Computed values

1. Co4 Mg1 Tb1(110) slab (F-43m), terminated by a half layer of Co over TbMgCo₂: r2SCAN specific surface energy 1.70 J/m²
2. Ge1.111Si1.889N4 (P63/m), random alloy: r2SCAN ΔH_f -0.86 eV atom⁻¹
3. Mg6NPAs2 (Fm-3m): PBEsol minimum optical phonon frequency ω_min at the Γ point (imaginary modes negative) -133.8 1/cm, birefringence n_∥ − n_⊥ relative to the optic axis 0.000
4. AuAsTeO6 (P-31c): HSE06 calculated minimum direct energy gap 0.73 eV, calculated band gap including spin-orbit coupling 0.48 eV, calculated E_g^dir (with SOC) 0.48 eV
5. Ag1 Bi1 Br6 Li2 (C2): r²SCAN+rVV10 electric field gradient V_zz at Ag -1.02 ×10²¹ V/m², (V_xx − V_yy)/V_zz at the Ag site 0.63, electric field gradient V_zz at Bi 1.60 ×10²¹ V/m², (V_xx − V_yy)/V_zz at the Bi site 0.80, abs(C_Q) for Bi 16.3 MHz, Bi NQR frequency ν_NQR (highest line) 2.57 MHz
6. Ca1 H6 Lu1 Na1 (P-6), under biaxial strain of -1.5% in the (0001) plane, other dimensions fixed: r²SCANh calculated smallest valence-to-conduction band gap at the same k-point 4.809 eV
7. Au1 Ge1 (Cmcm): r2SCAN calculated electronic band gap 0.00 eV
8. Nb2NiZn3 (P63/mmc): r2SCAN shear modulus G 94.2 GPa, tensile modulus 238 GPa, Poisson's ratio ν 0.26, density ρ 8.59 g/cm3, bulk modulus −V(∂P/∂V) 168 GPa, universal anisotropy index A^U 0.02